TiNb2 (Cmmm, no. 65)
functional: HSE06
cell volume per atom: 18 Å3/atom

CsRb4I5 (R-3m, no. 166)
functional: r2SCAN+rVV10
distance to the convex hull: 9 meV atom⁻¹
atomisation energy per atom: 2.86 eV per atom
theoretical density: 3.67 g/cm^3
spin-orbit-corrected formation energy per atom: -1.706 eV per atom

AgCrTiS4 (P2, no. 3)
functional: r2SCAN
mean atoms-in-molecules (AIM) charge on Ag: 0.55 e
mean atoms-in-molecules (AIM) charge on Cr: 1.39 e
mean atoms-in-molecules (AIM) charge on Ti: 1.87 e
mean atoms-in-molecules (AIM) charge on S: -0.95 e

Ta2W5 (R-3m, no. 166)
functional: LDA
cell volume per atom: 16 Å3/atom

RuRh5B4 (C2/m)
functional: r2SCAN
small-sphere absorption in water over the 400–700 nm range: 18 μm²/μm³
small-sphere absorption in water over the 700–1350 nm range: 4.6 μm²/μm³

MgRuNiAl (F-43m)
functional: PBEsol
remark: without LO-TO splitting
highest Γ-point phonon frequency: 352 1/cm

BiAsTe3 (P2_1/m, no. 11), Pd_Bi center
functional: the study of a defect (r2SCAN+rVV10, against HSE06's band edges)
defect formation energy at mid-gap under the most favorable growth conditions: 0.90 eV
mid-gap defect formation energy minimised over sites and allowed chemical potentials: 0.90 eV

Ca2Pt3CuAl4 (P-4m2)
functional: r2SCAN
unscreened Drude plasma energy: 4.80 eV
lowest of the three principal unscreened plasma energies: 3.58 eV
energy of the lowest plasmon mode: 13.98 eV
Q_LSP (−ε′/ε″) at 633 nm: 1.2
absorptance averaged over the solar spectrum in the opaque limit: 27 %
visible light transmittance of a 10 nm film: 34 %

NbVO4 (P2/c, no. 13)
functional: r2SCAN+U shifted to the HSE06 gap
RI (long-wavelength limit): 2.32
optical dielectric constant: 5.36
refractive index at 589 nm: 2.42
long-wavelength Δn: 0.127
optical birefringence at 589 nm: 0.164
Abbe number: 15

Mo3C2 (R-3c)
functional: r2SCAN
shear modulus: 105 GPa
E: 283 GPa

Tl2InCrBr6 (P2_1/c, no. 14)
functional: r2SCAN+U+rVV10
zz component of the Tl electric-field-gradient tensor in its principal axis system: -4.26 ×10²¹ V/m²
asymmetry parameter η of the Tl EFG tensor: 0.31
zz component of the In electric-field-gradient tensor in its principal axis system: 2.26 ×10²¹ V/m²
asymmetry parameter η of the In EFG tensor: 0.40
In quadrupolar coupling magnitude: 42.1 MHz
highest In NQR frequency: 6.93 MHz

Ag2SbTe2Se (Cmc21)
functional: r2SCAN+rVV10
Ag 4d electron count per atom (filled states): 9.8
Ag 4d-band center vs. EF (occupied states): -3.92 eV
Sb 5s electron count per atom (filled states): 1.8
Sb 5s-band center vs. EF (occupied states): -8.66 eV
Sb 5p electron count per atom (filled states): 2.7
Te 5s electron count per atom (filled states): 1.9